| compound | symmetry | functional | result |
|---|---|---|---|
| AgGaB4C4 | P2/m | DFT (PBE) | unit cell volume 106.0 Å³; number of formula units Z 1 |
| double perovskite calcium magnesium tungstate | - | r2SCAN meta-GGA | conventional cell volume (20 atoms) 232.3 Å³; volume per atom 11.61 Å³ |
| Na<sub>2</sub>BaAu<sub>4</sub> | I4/mmm | r2SCAN meta-GGA | unit cell volume 322.0 Å³; number of atoms in the cell 14 |
| BaSn<sub>2</sub>Ge<sub>2</sub> | I4/mmm | DFT-LDA | unit cell volume 268.2 Å³; number of atoms in the cell 10 |